{"compound": "orthorhombic AlCo2Ho6", "space_group": "Immm", "method": "r2SCAN", "elastic stiffness C11 [GPa]": 109, "elastic stiffness C12 [GPa]": 35.1, "elastic stiffness C13 [GPa]": 38.7, "elastic stiffness C22 [GPa]": 95.2, "elastic stiffness C23 [GPa]": 29.2, "elastic stiffness C33 [GPa]": 101}
{"compound": "Cs2SnSb2", "space_group": "Ibam", "method": "HSE06", "computed bandgap energy [eV]": 1.2}
{"compound": "tetragonal Be3P2Se2 (1 0 3)", "space_group": "I41/amd", "method": "r²SCAN+rVV10", "surface energy σ [J m-2]": 1.0}
{"compound": "orthorhombic MgSc2Y", "space_group": "Immm", "method": "r2SCAN", "net spin moment [Bohr magnetons per atom]": 0.0}
{"compound": "cubic FeNiSiV", "space_group": "F-43m", "method": "r2SCAN", "magnetisation μ0M [T]": 0.21, "spin polarization at the Fermi level [%]": 17}
{"compound": "Ag2OsBr6", "space_group": "R-3", "method": "r²SCAN+rVV10 shifted to the HSE06 gap", "computed onset–gap separation (E_onset − E_gap) [eV]": 0.02, "photon energy at which the direct absorption coefficient reaches 10 μm⁻¹ [eV]": 1.28, "α at 589 nm (direct transitions only) [per μm]": 31, "theoretical maximum power conversion efficiency of a 0.5 μm thick solar cell from direct absorption [%]": 32.8}
{"compound": "ThGe (100)/TiAl (001) junction", "method": "r²SCAN+rVV10", "work of separation (WoS) [J m-2]": 2.89, "shortest interatomic distance across the interface [Å]": 2.62, "contact potential difference Φ(ThGe) − Φ(TiAl) [eV]": -0.932}
{"compound": "tetragonal CaCuFS", "space_group": "P4/nmm", "method": "r2SCAN", "frequency of the strongest IR mode [cm^-1]": 268, "intensity of the strongest IR band [km/mol]": 443, "total IR intensity [km/mol]": 1381, "wavenumber of the highest-lying longitudinal polar phonon [cm^-1]": 453}
{"compound": "hexagonal AlTi2 (10-10)", "space_group": "P63/mmc", "system": "15.6 Å thick film", "method": "PET-OMat-S (machine-learned potential)", "surface energy σ [J m-2]": 2.1}
{"compound": "hexagonal Al6Ti2Zr", "space_group": "P6/mmm", "method": "r2SCAN", "cell volume per atom [Å³ per atom]": 17}
{"compound": "Ag (111)/TiO2-ended SrTiO3 (001) interface", "method": "r²SCAN+rVV10", "remark": "this method failed a lab check: a work of adhesion's change between two substrates", "interfacial cleavage energy [J m-2]": 0.86, "metal–substrate work of adhesion Wa (not exceeding 2σ_metal) [J m-2]": 0.86, "Young contact angle θY [°]": 108}
{"compound": "Ni2(OH)3Cl", "space_group": "R-3m", "method": "r²SCAN+U", "depth of the other spin channel's band edge below the valence band maximum [eV]": 1.08, "E_CBM(opposite spin) − E_CBM [eV]": 0.72}